When tetragonal AgZn2InTe4 in I-42m, #121 (temperature: 300) is calculated with Boltzmann equation in r²SCAN+rVV10, the lattice thermal conductivity (κ_xx + κ_yy + κ_zz)/3 at room temperature (r2SCAN, BTE) is 3.67 W m-1 K-1, the lowest directional κ_L at room temperature (r2SCAN, phonon BTE) is 3.29 W m-1 K-1, the r2SCAN Boltzmann-transport lattice thermal conductivity anisotropy (highest/lowest direction) at room temperature is 1.17, the average phonon broadening relative to mode frequency at room temperature from the BTE with the r2SCAN functional is 1.79 % and the off-diagonal fraction κ_OD/κ_L at room temperature (BTE, r2SCAN) is 2.42 %.
When rhombohedral Fr4CdNi3F12 in R-3m, #166 is calculated with r²SCAN+U, the occupation n_4d per Cd atom is 10, the VBM-referenced center of mass of the occupied Cd 4d partial DOS is -5.88 eV, the occupation n_3d per Ni atom is 8.2, the VBM-referenced center of mass of the occupied Ni 3d partial DOS is -1.66 eV, the occupation n_2p per F atom is 5.8 and the VBM-referenced center of mass of the occupied F 2p partial DOS is -2.34 eV.
We ran r²SCAN+rVV10 on glassy Sn0.58Zn0.23In0.19O1.68 (remark: a learned potential made the glass) and found that its harmonic c_V at 500 K is 0.453 J/g·K and its harmonic c_V at 600 K is 0.467 J/g·K.
We ran r²SCAN on monoclinic Y3Sc4 in C2/m, #12 and found that its electron count per formula unit in the interstitial region is 0.38.
We ran r²SCAN on hexagonal Ti4AlC3 in P63/mmc, #194 and found that its r2SCAN electron-phonon resistivity at room temperature in the lowest-resistivity direction, including any SOC correction is 12.34 μΩ cm.
When tetragonal Ca5Se4Te in I4/m, #87 (ε_biax = -3% in the (001) plane) is calculated with GGA-PBEsol, the lowest zone-center optical phonon frequency (negative if imaginary) is 68.87 cm-1, the mean electronic dielectric constant ε_∞ is 6.256, the direction-averaged n(0) is 2.501 and the linear birefringence (e-ray index minus o-ray index) is -0.032.
When La2MnZnAs2O2 in P-4m2 is calculated with r²SCAN, the modulus of elasticity in shear is 43.4 GPa, the tensile modulus is 109 GPa, the Poisson's ratio (μ) is 0.26, the ρ is 6.28 g/cm^3, the bulk modulus −V(∂P/∂V) is 73.5 GPa and the universal anisotropy index A^U is 0.31.
When monoclinic Ba2RhAg2 in C2/m, #12 is calculated with r²SCAN, the ε_1 at 633 nm is 2.0 and the imaginary permittivity ε″ at 633 nm is 13.